DFT results

At the HSE level, Mo₂Ru₇Co intermetallic in P3m1, #156 (remark: doubtful) shows a cell volume V of 136.0 Å³ and a number of formula units Z of 1.
According to GGA-PBEsol, SrGeNb₂O₈ in C2/m, #12 has a volume of the conventional unit cell (24 atoms) of 359.9 Å³.
At the r²SCAN level, Ca2Sb in I4/mmm shows a cell volume V of 379.3 Å³, a number of formula units Z of 4 and a volume per atom of 31.61 Å³.
At the GGA-PBEsol level, calcium scandium antimonide (CaScSb) in I4/mmm, #139 shows a unit cell volume (Z = 4) of 319.4 Å³ and a volume per atom of 26.62 Å³.
According to GGA-PBEsol, cubic perovskite calcium ruthenium trioxide has a unit cell volume of 57.97 Å³ and a number of atoms in the cell of 5.
According to r²SCAN, Zn₃Se₂O in Cmc2₁, #36 has a conventional cell volume (Z = 4) of 439.5 Å³.
According to r²SCAN, LaInMo2O8 in P4/nnc has a volume of the unit cell (24 atoms) of 385.7 Å³.
At the OFR2 level, InB3As4 in Cm shows a unit cell volume of 270.2 Å³ and a number of formula units Z of 2.
At the HSE level, potassium zinc tin selenide (K₂ZnSnSe₄) in I4̄2m, #121 shows a unit-cell volume of 448.6 Å³ and a number of formula units Z of 2.
At the r²SCAN level, Sc₂ZrNbAg₄ intermetallic in Pmm2, #25 shows a unit cell volume of 152.7 Å³, a number of atoms in the cell of 8 and a volume per atom of 19.09 Å³.
According to r2SCAN+rVV10, palladium selenide (Pd₂Se₃) in R3̄m, #166 has a unit-cell volume (hexagonal axes) of 588.7 Å³ and a number of atoms in the cell of 30.
At the LAK level, Al2SnSe in I-42d shows a volume of the conventional unit cell (16 atoms) of 447.9 Å³ and a volume per atom of 27.99 Å³.
According to GGA-PBEsol, Ca₄BiTe₂Br in I4/mmm, #139 has a volume of the conventional unit cell (16 atoms) of 496.0 Å³.
According to LDA, magnesium cadmium mercury telluride (Mg₃Cd₄HgTe₈) in Pm, #6 has a cell volume of 527.4 Å³ and a number of formula units Z of 1.
According to r2SCAN+rVV10, aluminum titanium nitride (AlTiN₂) in P4/mmm, #123 has a unit cell volume (Z = 1) of 35.88 Å³ and a volume per atom of 8.970 Å³.
At the r²SCAN level, bismuth tantalum oxide (BiTaO₅) in Cc, #9 shows a conventional cell volume (Z = 4) of 357.0 Å³ and a volume per atom of 12.75 Å³.
At the PET-OMAD-S (machine-learned potential) level, PdPb4 in Ccce shows a unit cell volume of 541.2 Å³, a number of atoms in the cell of 20 and a volume per atom of 27.06 Å³.
At the GGA-PBE level, tetragonal SrTiO3 in I4/mcm shows a unit-cell volume (20 atoms) of 244.5 Å³ and a volume per atom of 12.23 Å³.
According to PBEsol, at 300 K with vibrations, on the crystal relaxed again in that, YCrO₄ (yttrium chromate(V)) in I4₁/amd, #141 has a unit cell volume (24 atoms) of 313.7 Å³.
According to r2SCAN+rVV10, Cs₂NaYCl₆ (dicesium sodium yttrium hexachloride) in Fm3̄m, #225 has a cell volume V of 1205 Å³, a number of atoms in the cell of 40 and a volume per atom of 30.12 Å³.
At the r2SCAN+rVV10 level, NaGa2PSe2 in I-4m2 shows a unit-cell volume (12 atoms) of 290.9 Å³.
According to r2SCAN+D3(BJ)-ATM, copper hafnium selenide (Cu₂HfSe₃) in P2₁/m, #11 has a volume of the unit cell of 259.2 Å³, a number of formula units Z of 2 and a volume per atom of 21.60 Å³.
According to r2SCAN+rVV10, ZrSe₂ (zirconium(IV) selenide) in Cmc2₁, #36 has a unit cell volume (Z = 4) of 312.2 Å³.
According to RPBE, rubidium platinum sulfide (Rb₂Pt₃S₄) in Fmmm, #69 has a cell volume (36 atoms) of 1033 Å³.
At the r²SCAN level, RbBiClF₆ in Cm, #8 shows a unit cell volume of 830.5 Å³ and a number of formula units Z of 4.
At the r²SCAN level, barium gold hafnium selenide (BaAu₂HfSe₄) in I222, #23 shows a unit cell volume (Z = 2) of 467.1 Å³.
At the r2SCAN+rVV10 level, AgAlBr4 in I-4 shows a volume of the conventional unit cell of 370.8 Å³ and a number of formula units Z of 2.
At the r²SCAN level, LiMgAl in Fddd shows a unit-cell volume (48 atoms) of 988.8 Å³.
According to r²SCAN, TaNbZn4Ga2 in P4/mmm has a unit cell volume of 119.2 Å³ and a number of formula units Z of 1.
According to r²SCAN, wurtsalt ZnZrN₂ has a cell volume (4 atoms) of 49.25 Å³.
At the HSE level, potassium hafnium chloride (KHf₂Cl₆) in P3̄1m, #162 shows a volume of the conventional unit cell (9 atoms) of 251.0 Å³ and a volume per atom of 27.89 Å³.
According to GGA-PBEsol, LaCuOS (lanthanum copper oxysulfide) in Cmme, #67 has a unit-cell volume of 281.5 Å³ and a number of formula units Z of 4.